First-principles data

| formula | symmetry | method | result |
|---|---|---|---|
| Ti3Co5 | Cmmm | BEEF-vdW | net magnetic moment per formula unit 0.78 μB |
| orthorhombic scandium silicide Sc2Si | Pnma | r2SCAN | net moment 0.00 μB/formula unit |
| rhombohedral Rb2B2As2O7 | R-3m | r2SCAN | net magnetic moment 0.00 μB/formula unit |